With r²SCAN, we obtain for Sr2Ca3O5 (C2/m) a calculated direct gap Eg^dir of 3.99 eV.
With r2SCAN+rVV10, we obtain for K4La3BiS8 (R-3m) a hole effective mass mh* in the (001) plane of 1.4 m_0.
Calculations on ScRu4Sn3 (I4/mmm) with r²SCAN yield a plasma frequency ωp of 4.08 eV, a Fermi velocity vF (rms) of 7.46 ×10⁵ m/s, a ρλ of 22.3 ×10⁻¹⁶ Ω m², a plasma frequency along the direction where it is lowest of 3.62 eV, a maximum Drude plasma frequency of 4.29 eV and a ρ0λ along the best axis of 20.2 ×10⁻¹⁶ Ω m².
Calculations on Cr on Cu's site in Cu2HgO4 (I41/a) with r2SCAN with HSE06 band edges (remark: further charges may be stable) yield a zero-phonon line for electron capture in charge state +2 of 0.97 eV, a Franck–Condon relaxation energy on electron trapping by the +2 charge state of 0.16 eV, a mean phonon energy ħω for electron capture at q = +2 of 56 meV, a lower limit on the Huang–Rhys factor for electron capture by a center of charge +2 of 2.9 and a luminescence peak if a centre of charge +2 captures an electron radiatively of 0.81 eV.
Calculations on Cu2InIrO6 (C2/c) with r²SCAN yield an elastic modulus c11 of 168 GPa, an elastic modulus c12 of 107 GPa, an elastic modulus c13 of 113 GPa, an elastic modulus c22 of 247 GPa, an elastic modulus c23 of 135 GPa and an elastic modulus c33 of 298 GPa.
Calculations on Sc3Sn7 (Cmmm) with r²SCAN yield a width of the hyperbolic region of 0.00 eV and an average interband ε₂ between 800 and 2500 nm of 60.
Calculations on Nd(NH2SO3)3·2H2O (P-1) with r2SCAN+rVV10 (remark: 4f levels left out) yield an E above hull of 87 meV atom⁻¹ and a density of 2.78 g/cm^3.
With r2SCAN+rVV10, we obtain for C10H6N4O4S2 (P2_1/c) an E above hull of 475 meV atom⁻¹, a crystal binding energy relative to isolated atoms of 4.93 eV atom⁻¹ and a density of 1.86 g/cm^3.
With HSE, we obtain for barium yttrium niobate (Ba2YNbO6) (Fm-3m) a smallest vertical energy difference, up to 5 eV, between the electron band and the next band near the conduction band edge in HSE06 of 0.00 eV.
With r²SCAN, we obtain for CuAu6Sn (C2/m) a width of the hyperbolic region of 0.00 eV and an average interband ε₂ between 800 and 2500 nm of 58.
With r²SCAN, we obtain for Sc4Ir3Zn (I4/mmm) a plasma frequency ωp of 3.68 eV, a Fermi velocity vF (rms) of 4.62 ×10⁵ m/s, a ρλ of 18.1 ×10⁻¹⁶ Ω m², a plasma frequency along the direction where it is lowest of 3.54 eV, a maximum Drude plasma frequency of 3.94 eV and a ρ0λ along the best axis of 15.7 ×10⁻¹⁶ Ω m².
With r2SCAN + SOC, we obtain for mobile holes (h⁺) in Cd4BeTe5 (I-4) a Seebeck coefficient at room temperature and a carrier concentration of 1e+18 cm⁻³ of 470 μV K⁻¹, a Seebeck coefficient at room temperature and a carrier concentration of 1e+19 cm⁻³ of 276 μV K⁻¹, a Seebeck coefficient at room temperature and a carrier concentration of 1e+20 cm⁻³ of 110 μV K⁻¹ and a Seebeck coefficient at room temperature and a carrier concentration of 1e+21 cm⁻³ of 33 μV K⁻¹.